- LaY2Cu2 (P4/mbm, No. 127): r2SCAN R at λ = 450 nm 50 %, R at λ = 550 nm 64 %, R at λ = 633 nm 67 %, R at λ = 650 nm 69 %